SrVO3 (P-1) | r²SCAN+U | mean field temperature: 155 K | Curie Weiss temperature: -118 K | magnon bandwidth: 49 meV | fastest magnon speed: 16 km/s | slowest magnon speed: 2.7 km/s
Y2Co2Si (C2/c, monoclinic) | r2SCAN | mean field temperature: 434 K | magnon bandwidth: 668 meV
Sc5AlSb2 (I4/mcm, tetragonal) | r2SCAN | mean field temperature: 618 K | Curie Weiss temperature: 587 K | magnon bandwidth: 918 meV
Sr6Ga2RuO12 (C2/m, monoclinic) | r2SCAN | mean field temperature: 55 K | Curie Weiss temperature: 3.2 K